Zr3GeO8 in I-42m | revPBE | conventional cell volume (24 atoms): 274.9 Å³
Cu4Te3 in Pmmn | DFT-r2SCAN | cell volume: 290.5 Å³ | number of formula units Z: 2
CaCoBO4 in Ccc2 | PBE+U | unit cell volume: 771.7 Å³ | number of formula units Z: 8
Ga2BNP2 in Cm | DFT-r2SCAN | unit cell volume (12 atoms): 170.1 Å³
Mg2ZnHgTe4 in Pm | DFT-r2SCAN | conventional cell volume: 262.3 Å³ | number of formula units Z: 1 | volume per atom: 32.79 Å³
CsNi2PdS4 in Cmmm | DFT-PBE | unit cell volume: 413.4 Å³ | number of atoms in the cell: 16
Sr4Al3Ga3 in Amm2 | DFT-HSE06 | unit cell volume: 587.5 Å³ | number of formula units Z: 2
MgInGaTe2S2 in P1 | DFT-PBEsol | volume of the unit cell (Z = 1): 194.8 Å³
NaInSe2 in R-3m | r²SCAN+rVV10 | unit cell volume (hexagonal axes, 12 atoms): 283.9 Å³ | volume per atom: 23.66 Å³
Co2IrNi2Al5 in Amm2 | PET-OMat-S (machine-learned potential) | unit-cell volume (Z = 2): 245.9 Å³
KNa2ZnH5 in Immm | WC | cell volume: 232.9 Å³ | number of atoms in the cell: 18
2H-SiC in P63mc | DFT-PBEsol | volume of the conventional unit cell (Z = 2): 41.65 Å³
CdAsO2Cl in P21/m | DFT-PBEsol | unit-cell volume: 166.2 Å³ | number of atoms in the cell: 10
Sc3Pt2Al in Immm | vdW-DF3-opt1 | conventional cell volume: 222.2 Å³ | number of atoms in the cell: 12
ZrOsSi in P-62m | DFT-r2SCAN | unit cell volume: 143.4 Å³ | number of formula units Z: 3 | volume per atom: 15.93 Å³
LaNiCu2 in R3m | PET-OMat-S (machine-learned potential) | unit cell volume (hexagonal axes, 12 atoms): 217.9 Å³